- RuPd3Ir2Si3 (Imm2): HSE06 hybrid DFT (remark: doubtful: it includes the strain energy of another functional's geometry) ΔE vs. Amm2 order 0.184 meV/atom